Crystal, Symmetry, System, Method, Result
Mg2RhAu, "Fm-3m, No. 225", -, r²SCAN, 400–700 nm absorption cross section per volume of a sphere in water in the small-particle limit 22 μm²/μm³; 700–1350 nm absorption cross section per volume of a sphere in water in the small-particle limit 5.3 μm²/μm³
LaYCuSi3, "Fmmm, No. 69", "(111) slab, top layer CuSi, then LaY", r²SCAN, γ_surf 1.27 J m-2